Computed values

## Ba2Ag [P-3m1]
WC results
lowest Γ-point phonon frequency excluding acoustic modes (imaginary reported as negative): 60.63 1/cm

## Y3Mg3AgAu2 [P-62m], (11-21) face, terminated by half a layer of MgAg over 2 Au
r²SCAN results
work function φ: 3.6 eV

## film of Ar(100) [Fm-3m] on CaSe(100) [Fm-3m]
r2SCAN+rVV10 results
separation work: 0.11 J/m²
shortest interatomic distance across the interface: 3.45 angstrom
interfacial dipole energy: -0.08 eV

## B20 nickel monosilicide [P213], +2.4% uniaxial strain along [111], other dimensions held
r²SCAN results
density of states N(E) averaged over approximately E_F ± 0.2 eV: 0.320 states/eV per atom
elastic strain energy: 5.910 meV per atom
uniaxial stress (tension positive): 6.739 GPa

## Zr2SiAsTe2 [P-4m2], +0.75% biaxial strain in the (001) plane
BEEF-vdW results
density of states N(E) averaged over approximately E_F ± 0.2 eV: 0.258 states/eV per atom
elastic strain energy: 1.272 meV per atom
average in-plane normal stress (+ tensile, − compressive): 1.190 GPa

## ordered ScIn0.75Ga0.25 [P4/mmm]
r²SCAN results
absorption cross section per unit volume of a small sphere in water from 400 to 700 nm: 14 μm²/μm³
absorption cross section per unit volume of a small sphere in water from 700 to 1350 nm: 7.2 μm²/μm³

## KMo4Se2S6 [P-1]
r²SCAN results
formation energy per atom: -0.9 eV atom⁻¹

## CsTaCl6 (cesium hexachlorotantalate) [R-3]
DD-RSH-CAM results
theoretical minimum direct band gap: 5.562 eV

## RbAu3Si [R3m]
PBEsol results
incompressibility: 69 GPa

## Ni(NH3)4(SCN)2 [C2/m]
r2SCAN+rVV10 results
N_V (300 K): 1e+21 cm^-3
VB1–VB2 splitting in the spin channel of the VBM: 0.36 eV
energy distance to the opposite-spin VBM: 0.27 eV

## ZrZnGa [P63/mmc]
r²SCAN results
G: 84.5 GPa
modulus of elasticity in tension: 206 GPa
Poisson's ratio (μ): 0.22
theoretical density: 7.34 g/cm^3
incompressibility K: 120 GPa
A_U: 0.38

## Na5Pr4Si4O16F [I-4], vacant Na site, site 2a at 0 0 0, in the growth that favours it most
r2SCAN with HSE06 band edges results
remark: further charges may be stable
formation energy (charge 0, Fermi level at VBM): 1.81 eV
formation energy (charge -1, Fermi level at VBM): 3.10 eV

## ordered Mg0.125Zn0.875S0.875Se0.125 [P3m1], on the lattice of CdZn7S7Se
HSE06 results
theoretical minimum direct band gap: 2.863 eV

## PuZn3P3 [Cmcm]
r²SCAN results
unsigned on-site spin magnetic moment (Pu, w/ SOC): 4.56 μ_B

## Cs2PdSe2 [Immm]
r2SCAN+rVV10 shifted to the HSE06 gap results
theoretical absorption threshold measured from the band-gap energy: 0.68 eV
direct absorption onset at α = 10 μm⁻¹: 2.94 eV
α_direct at λ = 589 nm: 0.00 per μm
theoretical maximum power conversion efficiency of a 0.5 μm thick solar cell from direct absorption: 8.0 %

## VPd5Au2 [I4/mmm]
PBEsol results
lowest Γ-point phonon frequency excluding acoustic modes (imaginary reported as negative): 85.56 1/cm

## LuScHf2Ge8 [Cm]
SevenNet-0 (machine-learned potential) results
Voigt–Reuss–Hill shear modulus: 29.97 GPa
Young's modulus (Voigt–Reuss–Hill average): 80.06 GPa
maximum phonon frequency at Γ (simulation cell): 207.8 1/cm
alloy formation enthalpy from the Amm2 parent compounds ScHfGe4 and LuHfGe4: 1.862 meV per atom
ν_VRH: 0.336
longitudinal sound speed in the polycrystalline material: 3.777 km s⁻¹

## Na3Tb2YTe6 [C2/m]
r2SCAN+rVV10 results
remark: 4f levels left out
theoretical band gap: 1.4 eV

## KAuF6 (potassium hexafluoroaurate) [R-3m], electrons
r2SCAN+SOC results
maximum S²σ/τ at 300 K: 32 ×10¹⁰ W/(m K² s)
maximum S²σ/τ at 600 K: 38 ×10¹⁰ W/(m K² s)
maximum S²σ/τ at 900 K: 36 ×10¹⁰ W/(m K² s)

## Tl2CdSnTe4 [I-42m]
r²SCAN results
refractive index for light polarized perpendicular to the c axis: 3.363
refractive index for polarisation parallel to the c-axis: 3.529

## BiGa7Rh8F48 [R-3]
r2SCAN0 results
V/N: 12 Å³ per atom

## Tl2HgSnTe4 [I-42m]
HSE06+SOC results
thermoelectric power of the undoped crystal at 300 K with density-of-states scattering: -385 μV K⁻¹
thermoelectric power of the undoped crystal at 600 K with density-of-states scattering: -218 μV K⁻¹
thermoelectric power of the undoped crystal at 900 K with density-of-states scattering: -149 μV K⁻¹

## Tl2Cu3RuF12 [C2/m]
r2SCAN+U results
magnetic moment per atom: 0.2 μB per atom

## Cs2Li2PuO4 [C2/m]
r²SCAN results
E_above_hull: 0.0 meV per atom
crystal binding energy relative to isolated atoms: 4.43 eV atom⁻¹
theoretical density: 6.57 g/cm^3
SOC-corrected formation energy: -2.320 eV atom⁻¹